Computed values

r2SCAN with HSE06 band edges run on Na3BP2 (P21/c), interstitial P, in the growth that favours it most finished: formation energy in the +3 charge state with the Fermi level at the valence band maximum = 1.51 eV, formation energy in the +2 charge state with the Fermi level at the valence band maximum = 1.49 eV, formation energy in the +1 charge state with the Fermi level at the valence band maximum = 1.38 eV, formation energy in the 0 charge state with the Fermi level at the valence band maximum = 1.74 eV, formation energy in the -1 charge state with the Fermi level at the valence band maximum = 2.95 eV, formation energy in the -3 charge state with the Fermi level at the valence band maximum = 8.73 eV
r2SCAN with HSE06 band edges run on CaY2S4 (Pnma), Zr on Y's site, site 4c at 0.35 0.25 0.3, in the growth that favours it most (remark: further charges may be stable) finished: formation energy in the +1 charge state with the Fermi level at the valence band maximum = -1.69 eV, formation energy in the 0 charge state with the Fermi level at the valence band maximum = 0.41 eV
r2SCAN+rVV10 with HSE06 band edges run on rhombohedral GaCdSbS (No. 160), Li atom occupying a Cd lattice site, at the chemical potential limit most favorable to the defect finished: formation energy in the 0 charge state with the Fermi level at the valence band maximum = 0.74 eV, formation energy in the -1 charge state with the Fermi level at the valence band maximum = 0.77 eV
r2SCAN+rVV10 with HSE06 band edges run on monoclinic C7H6Cl2N4 (No. 14), F atom occupying a Cl lattice site, position 4e, fractional coordinates 0.39, 0.1, 0.78, with the crystal's decomposition phases as atomic reservoirs finished: formation energy in the 0 charge state with the Fermi level at the valence band maximum = 0.43 eV
r2SCAN+rVV10 with HSE06 band edges run on tetragonal Ga2SbSe4 (No. 126), Se vacancy, at the chemical potential limit most favorable to the defect finished: formation energy in the +2 charge state with the Fermi level at the valence band maximum = 0.36 eV, formation energy in the +1 charge state with the Fermi level at the valence band maximum = 1.52 eV, formation energy in the 0 charge state with the Fermi level at the valence band maximum = 1.94 eV, formation energy in the -1 charge state with the Fermi level at the valence band maximum = 3.54 eV, formation energy in the -2 charge state with the Fermi level at the valence band maximum = 4.81 eV, formation energy in the -3 charge state with the Fermi level at the valence band maximum = 6.70 eV
r2SCAN with HSE06 band edges run on HZO (No. 4), Na atom occupying a Zr lattice site, at the chemical potential limit most favorable to the defect finished: formation energy in the -1 charge state with the Fermi level at the valence band maximum = 5.91 eV, formation energy in the -2 charge state with the Fermi level at the valence band maximum = 7.21 eV, formation energy in the -3 charge state with the Fermi level at the valence band maximum = 8.61 eV
r2SCAN+rVV10 with HSE06 band edges run on rhombohedral Al3Ba3As5 (No. 167), Tm atom occupying a Ba lattice site, Wyckoff site 6a, (x, y, z) = (0, 0, 0.25), atomic chemical potentials minimizing the defect formation energy finished: formation energy in the +1 charge state with the Fermi level at the valence band maximum = 0.37 eV, formation energy in the 0 charge state with the Fermi level at the valence band maximum = 2.07 eV
r2SCAN with HSE06 band edges run on cubic K3P6N11 (No. 213), K vacancy, 4a site at x = 0.38, y = 0.38, z = 0.38, in equilibrium with the competing phases the host would decompose into (remark: further charges may be stable) finished: formation energy in the 0 charge state with the Fermi level at the valence band maximum = 2.92 eV, formation energy in the -1 charge state with the Fermi level at the valence band maximum = 3.75 eV
r2SCAN with HSE06 band edges run on defect chalcopyrite Al2HgSe4, Al vacancy, Wyckoff position 2b at (0, 0, 0.5), most favourable chemical potential limit for the defect (remark: further charges may be stable) finished: formation energy in the +3 charge state with the Fermi level at the valence band maximum = -0.20 eV, formation energy in the +2 charge state with the Fermi level at the valence band maximum = 0.42 eV, formation energy in the +1 charge state with the Fermi level at the valence band maximum = 1.33 eV, formation energy in the 0 charge state with the Fermi level at the valence band maximum = 2.58 eV, formation energy in the -1 charge state with the Fermi level at the valence band maximum = 3.69 eV, formation energy in the -2 charge state with the Fermi level at the valence band maximum = 5.04 eV
r2SCAN+rVV10 with HSE06 band edges run on rhombohedral InCdPS (No. 160), In vacancy, at the chemical potential limit most favorable to the defect (remark: further charges may be stable) finished: formation energy in the -3 charge state with the Fermi level at the valence band maximum = 7.01 eV
r2SCAN with HSE06 band edges run on hexagonal GaCa6N5 (No. 193), Si atom occupying a Ga lattice site, at the chemical potential limit most favorable to the defect finished: formation energy in the +1 charge state with the Fermi level at the valence band maximum = -1.26 eV, formation energy in the 0 charge state with the Fermi level at the valence band maximum = 0.34 eV
r2SCAN with HSE06 band edges run on cubic lithium aluminum nitride (No. 206), native Al interstitial, at the chemical potential limit most favorable to the defect (remark: further charges may be stable) finished: formation energy in the +1 charge state with the Fermi level at the valence band maximum = 3.55 eV, formation energy in the 0 charge state with the Fermi level at the valence band maximum = 7.63 eV
r2SCAN with HSE06 band edges run on orthorhombic SnCdCu2Se2S2 (No. 42), Mg atom occupying a Cu lattice site, at the chemical potential limit most favorable to the defect finished: formation energy in the +1 charge state with the Fermi level at the valence band maximum = -0.03 eV, formation energy in the 0 charge state with the Fermi level at the valence band maximum = 0.81 eV
r2SCAN+rVV10 with HSE06 band edges run on chalcopyrite MgSnAs2 (I-42d), Sn on As's site, in the growth that favours it most finished: formation energy in the +2 charge state with the Fermi level at the valence band maximum = 1.54 eV, formation energy in the +1 charge state with the Fermi level at the valence band maximum = 1.32 eV, formation energy in the 0 charge state with the Fermi level at the valence band maximum = 1.50 eV, formation energy in the -1 charge state with the Fermi level at the valence band maximum = 2.37 eV
r2SCAN with HSE06 band edges run on orthorhombic CuHoS2 (No. 62), N atom occupying a S lattice site, 4c position, (x, y, z) = (0.3, 0.25, 0.26), growth chemical potentials minimizing the defect's E_form (remark: further charges may be stable) finished: formation energy in the -1 charge state with the Fermi level at the valence band maximum = 3.01 eV
r2SCAN with HSE06 band edges run on trigonal barium cadmium tantalate (No. 164), In atom occupying a Cd lattice site, at the chemical potential limit most favorable to the defect finished: formation energy in the +1 charge state with the Fermi level at the valence band maximum = -3.35 eV, formation energy in the -1 charge state with the Fermi level at the valence band maximum = 6.64 eV
r2SCAN with HSE06 band edges run on sillenite Bi12GeO20, Sn atom occupying a Bi lattice site, at the chemical potential limit most favorable to the defect finished: formation energy in the 0 charge state with the Fermi level at the valence band maximum = 1.84 eV, formation energy in the -1 charge state with the Fermi level at the valence band maximum = 3.64 eV
r2SCAN with HSE06 band edges run on monoclinic Ca5B3O9F (No. 8), Si atom occupying a B lattice site, Wyckoff position 4b at (0.42, 0.3, 0.05), most favourable chemical potential limit for the defect finished: formation energy in the +1 charge state with the Fermi level at the valence band maximum = -2.78 eV, formation energy in the 0 charge state with the Fermi level at the valence band maximum = 2.33 eV, formation energy in the -1 charge state with the Fermi level at the valence band maximum = 6.70 eV
r2SCAN+rVV10 with HSE06 band edges run on monoclinic GaBiTe (No. 8), F atom occupying a Te lattice site, Wyckoff site 2a, (x, y, z) = (0.25, 0, 0.68), atomic chemical potentials minimizing the defect formation energy finished: formation energy in the +1 charge state with the Fermi level at the valence band maximum = 0.88 eV, formation energy in the 0 charge state with the Fermi level at the valence band maximum = 1.74 eV, formation energy in the -1 charge state with the Fermi level at the valence band maximum = 2.27 eV
r2SCAN with HSE06 band edges run on tetragonal BiAgF4 (No. 123), Zr atom occupying a Bi lattice site, at the chemical potential limit most favorable to the defect (remark: further charges may be stable) finished: formation energy in the 0 charge state with the Fermi level at the valence band maximum = 3.14 eV
r2SCAN with HSE06 band edges run on orthorhombic Ca3SiO (No. 74), antisite Si on the O sublattice, at the chemical potential limit most favorable to the defect (remark: further charges may be stable) finished: formation energy in the +2 charge state with the Fermi level at the valence band maximum = 3.92 eV, formation energy in the +1 charge state with the Fermi level at the valence band maximum = 3.84 eV, formation energy in the 0 charge state with the Fermi level at the valence band maximum = 4.07 eV, formation energy in the -1 charge state with the Fermi level at the valence band maximum = 4.21 eV, formation energy in the -2 charge state with the Fermi level at the valence band maximum = 4.75 eV
r2SCAN+rVV10 with HSE06 band edges run on orthorhombic Sc2TeS2 (No. 71), Pr atom occupying a Sc lattice site, at the chemical potential limit most favorable to the defect finished: formation energy in the 0 charge state with the Fermi level at the valence band maximum = 0.99 eV
r2SCAN+rVV10 with HSE06 band edges run on tetragonal In2Ba4Te2Se5 (No. 127), Nd atom occupying an In lattice site, at the chemical potential limit most favorable to the defect (remark: further charges may be stable) finished: formation energy in the +1 charge state with the Fermi level at the valence band maximum = 1.09 eV, formation energy in the 0 charge state with the Fermi level at the valence band maximum = 1.25 eV
r2SCAN with HSE06 band edges run on tetragonal aluminum tantalate (No. 109), Mg atom occupying an Al lattice site, at the chemical potential limit most favorable to the defect (remark: further charges may be stable) finished: formation energy in the -1 charge state with the Fermi level at the valence band maximum = 2.44 eV